DFT results

C2 N2 S4 Sc3 Y5 (space group Cm) by HISS => unit-cell volume (Z = 2) 538.8 Å³, volume per atom 16.84 Å³
Ge4 Hf1 Ti3 (space group Pmmm) by PET-MAD-S 1.6 (machine-learned potential) => cell volume V 132.3 Å³, number of formula units Z 1, volume per atom 16.54 Å³
N-phase sodium niobium oxide by MACE-MPA-0 (machine-learned potential) => unit cell volume (hexagonal axes) 378.1 Å³, number of formula units Z 6
Cs1 Lu1 O6 Ti2 (space group Amm2) by PBEsol+U => conventional cell volume 249.0 Å³, number of atoms in the cell 20
Bi1 P1 S2 Se2 (space group P-1) by r²SCAN+D4 => unit-cell volume (12 atoms) 315.0 Å³, volume per atom 26.25 Å³
Cd2 Hg4 S3 Se3 (space group P3m1) by Stillinger-Weber (force field) => volume of the conventional unit cell (Z = 1) 317.2 Å³
MoCo4Al3 (space group P4/mmm) by r²SCAN => cell volume V 96.36 Å³, number of atoms in the cell 8, volume per atom 12.05 Å³
Hg8 Mg3 Sr3 (space group Immm) by r²SCAN => cell volume V (28 atoms) 727.7 Å³
Cd4 S1 Te3 (space group Cm) by r²SCAN => conventional cell volume 522.5 Å³, number of formula units Z 2
ZrSi2-type hafnium disilicide by PBE => conventional cell volume (12 atoms) 196.7 Å³
Cd1 N1 Sb1 Si1 (space group P3m1) by PBE => volume of the conventional unit cell 87.04 Å³, number of atoms in the cell 4
NiLi2Mn2O6 (space group R3) by PBEsol => unit cell volume (hexagonal axes) 305.0 Å³, number of formula units Z 3
Ge8 Pb1 Sn3 (space group P3m1) by MACE-MPA-0 (machine-learned potential) => unit cell volume 331.2 Å³, number of formula units Z 1
Cr2 Hf2 N6 Nb1 Ta1 (space group C2) by HISS (remark: doubtful) => volume of the conventional unit cell 254.0 Å³, number of formula units Z 2
In2 Mg1 O6 Ti1 (space group R3) by HSE06 => conventional cell volume (hexagonal axes) 340.1 Å³, number of formula units Z 3, volume per atom 11.34 Å³
Ba1 Cs2 Pb1 Sb2 (space group Pmc2<sub>1</sub>) by r²SCAN+rVV10 => volume of the unit cell 507.7 Å³, number of formula units Z 2, volume per atom 42.31 Å³